Formula	Method	Minimum interfacial distance [Å]
film of NbAs(001) (I41md) on ZnSnO3(11-20) (R3c)	r2SCAN+rVV10	2.02